Compound; Symmetry; Theory; Remark; Result; lab value
tetragonal Cr₃Mn₄; No. 139; PBEsol+DMFT; -; linear specific heat coefficient γ 36.239 mJ/(mol K²); -
tetragonal HfMo₂VC₄; No. 123; PBEsol+DMFT; -; linear specific heat coefficient γ 10.656 mJ/(mol K²); -
monoclinic CaPO₃; No. 14; r2SCAN; -; "CV at 50 K 13.5 J/(mol K); CV at 100 K 38.5 J/(mol K); CV at 200 K 69.5 J/(mol K); CV at 298 K 86.5 J/(mol K); CV at 600 K 109.5 J/(mol K); CV at 1000 K 118.5 J/(mol K)"; -
orthorhombic AgAlP₂S₆; No. 43; r2SCAN; -; "phonon entropy Sph(50 K) 42 J/(mol K); phonon entropy Sph(100 K) 101 J/(mol K); phonon entropy Sph(200 K) 205 J/(mol K); phonon entropy Sph(298 K) 284 J/(mol K); phonon entropy Sph(600 K) 442 J/(mol K); phonon entropy Sph(1000 K) 566 J/(mol K)"; -
tetragonal Pd₃Pt₂Cu; No. 123; r2SCAN; -; "convex hull distance ΔE_hull 27 meV/atom; cohesive energy 4.65 eV per atom; electronic density of states at the Fermi level N(EF) 1.23 per eV per atom; bare electronic specific heat coefficient γ 17.34 mJ/(mol K²); density 14.78 g/cm3; E_form (SOC) -0.064 eV per atom"; -
Ag₂₁Te₇₉ glass; -; r²SCAN+rVV10; a learned potential made the glass; "vibrational contribution to the entropy at 300 K 6.21 k_B per atom; phonon zero-point energy 15.7 meV/atom"; -
LiMgPO4; Pnma; r2SCAN; -; "CV at 50 K 7.7 J/(mol K); CV at 100 K 37.1 J/(mol K); CV at 200 K 86.8 J/(mol K); CV at 298 K 114.8 J/(mol K); CV at 600 K 151.9 J/(mol K); CV at 1000 K 165.2 J/(mol K)"; -
Sr2Au4In3Ge; P-4m2; r2SCAN; -; "convex hull distance ΔE_hull 61 meV/atom; cohesive energy 3.39 eV per atom; electronic density of states at the Fermi level N(EF) 0.40 per eV per atom; bare electronic specific heat coefficient γ 9.4 mJ/(mol K²); density 9.42 g/cm3; E_form (SOC) -0.570 eV per atom"; -
orthorhombic PdCu₁₄Si; No. 38; r2SCAN; -; "convex hull distance ΔE_hull 29 meV/atom; cohesive energy 4.00 eV per atom; electronic density of states at the Fermi level N(EF) 0.31 per eV per atom; bare electronic specific heat coefficient γ 11.8 mJ/(mol K²); density 9.06 g/cm3"; -
rhombohedral Au₂SnBi; No. 166; r2SCAN; -; "convex hull distance ΔE_hull 37 meV/atom; cohesive energy 3.13 eV per atom; electronic density of states at the Fermi level N(EF) 0.43 per eV per atom; bare electronic specific heat coefficient γ 4.04 mJ/(mol K²); density 12.39 g/cm3; E_form (SOC) -0.016 eV per atom"; -
tetragonal Ni₂GeS₄; No. 121; PBEsol+DMFT; -; linear specific heat coefficient γ 18.851 mJ/(mol K²); -
hexagonal ZrTa₂; No. 194; r2SCAN; -; "convex hull distance ΔE_hull 62 meV/atom; cohesive energy 7.15 eV per atom; electronic density of states at the Fermi level N(EF) 1.54 per eV per atom; bare electronic specific heat coefficient γ 10.86 mJ/(mol K²); density 12.51 g/cm3; E_form (SOC) 0.050 eV per atom"; -
orthorhombic CuZrTiO₅; No. 19; r2SCAN; -; "CV at 50 K 19.2 J/(mol K); CV at 100 K 56.8 J/(mol K); CV at 200 K 117.6 J/(mol K); CV at 298 K 150.4 J/(mol K); CV at 600 K 184.0 J/(mol K); CV at 1000 K 193.6 J/(mol K)"; -
monoclinic V₄Rh; No. 12; r2SCAN; -; "convex hull distance ΔE_hull 54 meV/atom; cohesive energy 5.08 eV per atom; electronic density of states at the Fermi level N(EF) 0.69 per eV per atom; bare electronic specific heat coefficient γ 8.20 mJ/(mol K²); density 7.70 g/cm3"; -
Ni2P; Fm-3m; PBEsol; -; "min. optical phonon freq. at Γ (imag. as negative) 240.5 1/cm; coefficient of linear expansion at 300 K averaged over the three principal axes 9.421 10⁻⁶/K; Grüneisen coefficient at a temperature of 300 K 1.801; constant-pressure heat capacity at 300 K 68.73 J/(mol K); absolute entropy at 298.15 K 76.47 J/(mol K)"; Ni2P (P-62m): linear thermal expansion coefficient = 15.05 10⁻⁶/K (300 to 1073 K), heat capacity = 64.81 J/(mol K) (298 K), standard entropy = 77.4 J/(mol K) (298 K)
rhombohedral Yb₂Zn₁₇; No. 166; r2SCAN; -; "convex hull distance ΔE_hull 0.0 meV/atom; cohesive energy 1.77 eV per atom; electronic density of states at the Fermi level N(EF) 0.45 per eV per atom; bare electronic specific heat coefficient γ 20.3 mJ/(mol K²); density 8.21 g/cm3; E_form (SOC) -0.243 eV per atom"; -
monoclinic Sr₃MgCoO₆; No. 15; r²SCAN+U; -; "CV at 50 K 29 J/(mol K); CV at 100 K 92 J/(mol K); CV at 200 K 180 J/(mol K); CV at 298 K 222 J/(mol K); CV at 600 K 260 J/(mol K); CV at 1000 K 268 J/(mol K)"; -
monoclinic Sr₃Zn₃Al; No. 12; r2SCAN; -; "convex hull distance ΔE_hull 13 meV/atom; cohesive energy 2.14 eV per atom; electronic density of states at the Fermi level N(EF) 0.64 per eV per atom; bare electronic specific heat coefficient γ 10.50 mJ/(mol K²); density 4.08 g/cm3"; -
Cs2Pd2USe4; C2/m; r²SCAN+rVV10; -; "convex hull distance ΔE_hull 26 meV/atom; cohesive energy 4.17 eV per atom; electronic density of states at the Fermi level N(EF) 0.63 per eV per atom; bare electronic specific heat coefficient γ 13.32 mJ/(mol K²); density 6.80 g/cm3; E_form (SOC) -1.147 eV per atom"; -
cubic Ag₃Ga; No. 221; r2SCAN; -; "min. optical phonon freq. at Γ (imag. as negative) 84.73 1/cm; coefficient of linear expansion at 300 K averaged over the three principal axes 24.45 10⁻⁶/K; Grüneisen coefficient at a temperature of 300 K 2.965; constant-pressure heat capacity at 300 K 105.04 J/(mol K); absolute entropy at 298.15 K 183.04 J/(mol K)"; -
cubic ceria (CeO2); -; r2SCAN; -; "CV at 50 K 9.0 J/(mol K); CV at 100 K 27.0 J/(mol K); CV at 200 K 51.3 J/(mol K); CV at 298 K 61.8 J/(mol K); CV at 600 K 71.1 J/(mol K); CV at 1000 K 73.5 J/(mol K)"; heat capacity = 61.63 J/(mol K)
tetragonal Y₂PdZn; No. 123; PBEsol+DMFT; -; linear specific heat coefficient γ 5.180 mJ/(mol K²); -
orthorhombic Tl₂Ag₂F₇; No. 65; r2SCAN; -; "convex hull distance ΔE_hull 75 meV/atom; cohesive energy 3.11 eV per atom; electronic density of states at the Fermi level N(EF) 0.11 per eV per atom; bare electronic specific heat coefficient γ 2.8 mJ/(mol K²); density 7.50 g/cm3; E_form (SOC) -1.623 eV per atom"; -
La₀.₅Al₀.₄Hf₀.₁O₀.₉₂₆N₀.₄₁₆ glass; -; r²SCAN+rVV10; a learned potential made the glass; "vibrational contribution to the entropy at 300 K 2.55 k_B per atom; phonon zero-point energy 67.0 meV/atom"; -
trigonal Hf₂TiTe₆; No. 164; PBEsol+DMFT; -; linear specific heat coefficient γ 7.371 mJ/(mol K²); -
tetragonal NiIrIn₂; No. 123; r2SCAN; -; "convex hull distance ΔE_hull 97 meV/atom; cohesive energy 4.27 eV per atom; electronic density of states at the Fermi level N(EF) 0.31 per eV per atom; bare electronic specific heat coefficient γ 2.92 mJ/(mol K²); density 12.5 g/cm3; E_form (SOC) -0.110 eV per atom"; -
rhombohedral HfZr₂NbZn₈; No. 160; r2SCAN; -; "convex hull distance ΔE_hull 13 meV/atom; cohesive energy 3.30 eV per atom; electronic density of states at the Fermi level N(EF) 0.41 per eV per atom; bare electronic specific heat coefficient γ 11.6 mJ/(mol K²); density 8.46 g/cm3; E_form (SOC) -0.304 eV per atom"; -
cubic MgNbIrCu; No. 216; r2SCAN; -; "convex hull distance ΔE_hull 102 meV/atom; cohesive energy 5.08 eV per atom; electronic density of states at the Fermi level N(EF) 1.26 per eV per atom; bare electronic specific heat coefficient γ 11.84 mJ/(mol K²); density 10.17 g/cm3; E_form (SOC) -0.283 eV per atom"; -
orthorhombic VMoPd₄; No. 47; r2SCAN; -; "convex hull distance ΔE_hull 10 meV/atom; cohesive energy 4.65 eV per atom; electronic density of states at the Fermi level N(EF) 0.64 per eV per atom; bare electronic specific heat coefficient γ 9.06 mJ/(mol K²); density 10.85 g/cm3"; -
orthorhombic VCo₅Ni₆; No. 71; r2SCAN; -; "convex hull distance ΔE_hull 49 meV/atom; cohesive energy 4.73 eV per atom; electronic density of states at the Fermi level N(EF) 0.68 per eV per atom; bare electronic specific heat coefficient γ 19.3 mJ/(mol K²); density 8.95 g/cm3"; -
orthorhombic CdPd₂PtO₆; No. 65; r2SCAN; -; "convex hull distance ΔE_hull 36 meV/atom; cohesive energy 3.97 eV per atom; electronic density of states at the Fermi level N(EF) 0.12 per eV per atom; bare electronic specific heat coefficient γ 2.8 mJ/(mol K²); density 8.84 g/cm3; E_form (SOC) -0.770 eV per atom"; -
Hf2Mn7; C2/m; r2SCAN; -; "convex hull distance ΔE_hull 58 meV/atom; cohesive energy 3.99 eV per atom; electronic density of states at the Fermi level N(EF) 0.82 per eV per atom; bare electronic specific heat coefficient γ 17.37 mJ/(mol K²); density 9.06 g/cm3; E_form (SOC) -0.072 eV per atom"; -